First-principles data

compound & space group & functional & total magnetic moment [μB/formula unit] \\
\hline
trigonal CCsO$_3$Tl & P3m1, no. 156 & r2SCAN meta-GGA & 0.00 \\